DFT results

formula	space group	case	theory	remark	result
rock-salt HfC	Fm-3m	-	optB88-vdW	-	average DOS within approximately ±0.2 eV of the Fermi level 0.139 states/eV per atom
TiNbZn₄	F4̄3m, #216	under biaxial strain of -4.5% in the (001) plane	HSE06	-	average DOS within approximately ±0.2 eV of the Fermi level 0.551 states/eV per atom
Ta3Cr	P4/mmm	on the lattice of Ta3W	OFR2	doubtful: the cells may be in different spin or electronic states, so their differences needn't come from the stated change	average DOS within approximately ±0.2 eV of the Fermi level 1.324 states/eV per atom; ⟨vF⟩ 4.027 10⁵ m/s
Pt₄Ag₃Sn	I4/mmm, #139	under biaxial strain of +2.4% in the (110) plane	PBEsol	doubtful: the k-mesh, or the interpolation on it, may be too coarse	average DOS within approximately ±0.2 eV of the Fermi level 0.374 states/eV per atom
TaRuNi₄	F4̄3m, #216	-	PBEsol	doubtful: the average over energy may be far from the value at the Fermi level itself, and can even change the other way	average DOS within approximately ±0.2 eV of the Fermi level 1.112 states/eV per atom
CrB-type NbB	Cmcm, #63	under biaxial strain of +2.25% in the (001) plane	rSCAN	-	average DOS within approximately ±0.2 eV of the Fermi level 0.253 states/eV per atom; ⟨vF⟩ 5.788 10⁵ m/s; strain energy 19.34 meV/atom; average in-plane normal stress (+ tensile, − compressive) 11.72 GPa
IrMn₃Ag₂	Pm, #6	-	HSE06	-	average DOS within approximately ±0.2 eV of the Fermi level 0.389 states/eV per atom; spin polarization ratio near the Fermi energy -15.31 %; largest atomic spin magnetic moment 4.524 μB
ScWFe	Imma	-	MGGAC	-	average DOS within approximately ±0.2 eV of the Fermi level 0.590 states/eV per atom; spin polarization ratio near the Fermi energy 5.24 %; largest atomic spin magnetic moment 1.747 μB
La₂AlSi₂	Immm, #71	constrained to the Sc₂AlSi₂ lattice	r2SCAN+SOC	-	average DOS within approximately ±0.2 eV of the Fermi level 0.477 states/eV per atom
Sc₂Y₂GaAs₅	R3̄m, #166	-	PBEsol	-	average DOS within approximately ±0.2 eV of the Fermi level 0.232 states/eV per atom
Nb3Pd2	I4/mmm	(101) surface, 11.0 Å film	r2SCAN	-	average DOS within approximately ±0.2 eV of the Fermi level 0.921 states/eV per atom
Y₃Ge₇	Cmmm, #65	-	TM	-	average DOS within approximately ±0.2 eV of the Fermi level 0.383 states/eV per atom
NbRhAg₂	P4/mmm, #123	-	LDA	-	average DOS within approximately ±0.2 eV of the Fermi level 1.004 states/eV per atom; ⟨vF⟩ 3.494 10⁵ m/s
Ti₄N₅	I4/m, #87	[110], [001] shear strain component = +3.6%	PBEsol	-	average DOS within approximately ±0.2 eV of the Fermi level 0.222 states/eV per atom; strain energy 6.637 meV/atom; shear stress component 5.870 GPa
Ta₂V₂C₃	R3m, #160	-	PBEsol	-	average DOS within approximately ±0.2 eV of the Fermi level 0.529 states/eV per atom; G_Hill 114.8 GPa; Hill Young's modulus EH 302.9 GPa; elastic constant C11 506.5 GPa; elastic constant C12 174.9 GPa; elastic constant C13 168.7 GPa
TiMo₃	Immm, #71	-	AM05	-	average DOS within approximately ±0.2 eV of the Fermi level 0.646 states/eV per atom; ⟨vF⟩ 5.201 10⁵ m/s